First-principles data

| Formula | Symmetry | Theory | Result |
|---|---|---|---|
| monoclinic Cu2Ga5Mg5 | C2/m | r²SCAN | volume of the conventional unit cell (24 atoms) 422.2 Å³ |
| hexagonal AgBe4O7V | P6_3mc | r²SCAN | volume of the conventional unit cell 216.1 Å³; number of atoms in the cell 26; volume per atom 8.310 Å³ |
| hexagonal AlBiO3 | P6_3/mmc | RPBE | volume of the conventional unit cell (Z = 2) 134.2 Å³; volume per atom 13.43 Å³ |
| tetragonal Al2Ga2K | I4/mmm | r²SCAN | volume of the conventional unit cell (Z = 2) 212.4 Å³; volume per atom 21.24 Å³ |
| orthorhombic strontium metatantalate | Pnma | rVV10 | volume of the conventional unit cell 488.5 Å³; number of formula units Z 4; volume per atom 13.57 Å³ |
| HfMoN | Pmn21 | GGA-PBEsol | volume of the conventional unit cell 79.16 Å³; number of formula units Z 2 |
| orthorhombic Ni5Sr2Zn5 | Pmmm | r²SCAN | volume of the conventional unit cell (12 atoms) 189.1 Å³ |
| tetragonal NdOSbZn | P4/nmm | r²SCAN | volume of the conventional unit cell (Z = 2) 166.2 Å³ |
| Zr5Pt3C | P63/mcm | r²SCAN | volume of the conventional unit cell 320.2 Å³; number of atoms in the cell 18; volume per atom 17.79 Å³ |
| rhombohedral HgPbS2 | R-3m | DFT-LDA | volume of the conventional unit cell (hexagonal axes, 12 atoms) 268.1 Å³; volume per atom 22.34 Å³ |
| monoclinic GeO4W | C2/m | r²SCAN | volume of the conventional unit cell (24 atoms) 244.8 Å³ |
| monoclinic B3Ir2 | C2/m | r²SCAN | volume of the conventional unit cell 202.8 Å³; number of atoms in the cell 20 |